Simulation summary

We ran r²SCAN on monoclinic Ga₂Ag₂TeS₃ in C2 and found that its unit cell volume (16 atoms) is 376.8 Å³. We ran r²SCAN on orthorhombic Ti₂CN in Pmmn and found that its conventional cell volume is 78.72 Å³ and its number of atoms in the cell is 8. When Cs2Te3 in Cmc21 is calculated with r²SCAN+rVV10, the cell volume is 895.4 Å³ and the number of atoms in the cell is 20. We ran r²SCAN on tetragonal Ag₃Pt in I4/mmm and found that its volume of the conventional unit cell (Z = 2) is 133.2 Å³. We ran GGA-PBE on La2MnI in P-6m2 and found that its cell volume V is 126.2 Å³, its number of atoms in the cell is 4 and its volume per atom is 31.56 Å³. We ran GGA-PBEsol on CaSO4 in P6222 and found that its conventional cell volume (18 atoms) is 262.2 Å³ and its volume per atom is 14.57 Å³. We ran r²SCAN on tetragonal GaZnPt₂ in P4/mmm and found that its unit cell volume is 57.64 Å³ and its number of formula units Z is 1. When cubic InAgIrMg in F4̄3m is calculated with MACE-MPA-0 (machine-learned potential), the unit-cell volume is 277.9 Å³ and the number of formula units Z is 4. We ran CHGNet 0.3.0 (machine-learned potential) on hexagonal Ru₃LaC₂ in P6/mmm and found that its unit-cell volume (6 atoms) is 79.28 Å³. We ran MACE-MPA-0 (machine-learned potential) on monoclinic Bi₄SbO₄I in C2/m and found that its unit cell volume (20 atoms) is 424.1 Å³ and its volume per atom is 21.20 Å³. We ran r²SCAN+U on monoclinic V₄Mn₂O₁₃ in C2 and found that its unit cell volume is 816.6 Å³, its number of atoms in the cell is 38 and its volume per atom is 21.49 Å³. When monoclinic U₂Eu₃O₁₀ in C2/m is calculated with r²SCAN, the cell volume V (30 atoms) is 393.6 Å³ and the volume per atom is 13.12 Å³. We ran HSE on monoclinic HgPbCd₂STe₃ in Pm and found that its cell volume (Z = 1) is 284.3 Å³. We ran GGA-PBE on monoclinic CdAuPt₂ in P2/m and found that its volume of the conventional unit cell is 273.1 Å³ and its number of atoms in the cell is 16. We ran r²SCAN on Heusler SnNi₂Li and found that its volume of the conventional unit cell is 209.8 Å³ and its number of formula units Z is 4. When AlSn in P63/mmc is calculated with WC, the unit cell volume (4 atoms) is 94.47 Å³. We ran PET-OMat-S (machine-learned potential) on tetragonal Hf₅SiN₈ in I4̄ and found that its unit cell volume is 369.4 Å³ and its number of formula units Z is 2. When tetragonal Ti₄O₅ in I4/m is calculated with GGA-PBEsol, the conventional cell volume (18 atoms) is 176.6 Å³. When monoclinic C₂NS₂Br₃ in P2₁/m is calculated with r²SCAN+D4, the volume of the unit cell is 421.3 Å³ and the number of formula units Z is 2. We ran r²SCAN on chalcopyrite silver aluminium diselenide and found that its unit cell volume (Z = 4) is 393.9 Å³. When Cd3SSe2 in P3m1 is calculated with Stillinger-Weber (force field), the unit cell volume (Z = 1) is 160.3 Å³ and the volume per atom is 26.71 Å³. When trigonal Li₃Ca₂ in P3̄m1 is calculated with HSE, the cell volume V is 156.7 Å³ and the number of atoms in the cell is 5. When tetragonal Na₂Cs₂SeTe in P4mm is calculated with SevenNet-0 (machine-learned potential), the conventional cell volume (6 atoms) is 226.5 Å³. We ran GGA-PBEsol on rhombohedral VNb₂B₆ in R3̄m and found that its unit cell volume (hexagonal axes) is 234.6 Å³, its number of atoms in the cell is 27 and its volume per atom is 8.689 Å³. We ran r²SCAN on cubic Be₂CoTi in F4̄3m and found that its conventional cell volume (Z = 4) is 171.8 Å³ and its volume per atom is 10.74 Å³. We ran r²SCAN on monoclinic Al₈Rh₂Si in C2/m and found that its conventional cell volume is 334.8 Å³ and its number of atoms in the cell is 22. When kesterite CZGeS is calculated with B3LYP, the conventional cell volume is 317.8 Å³ and the number of formula units Z is 2. We ran r²SCAN+rVV10 on monoclinic SrRb₂B₃CN₂ in C2 and found that its unit cell volume is 943.9 Å³ and its number of formula units Z is 4. When B2 RuSc in Pm3̄m is calculated with GGA-PBEsol, the unit cell volume is 31.83 Å³ and the number of atoms in the cell is 2. We ran r²SCAN on Sn21O6(OH)14Cl16 in R32 and found that its cell volume V (hexagonal axes, Z = 3) is 3894 Å³ and its volume per atom is 18.28 Å³. We ran AM05 on tetragonal Pt₃Ta₂ in I4/mmm and found that its volume of the conventional unit cell (Z = 2) is 161.3 Å³. When rhombohedral Ti₂Hf₂C₃N in R3̄m is calculated with MACE-MPA-0 (machine-learned potential), the cell volume V (hexagonal axes) is 271.6 Å³ and the number of atoms in the cell is 24.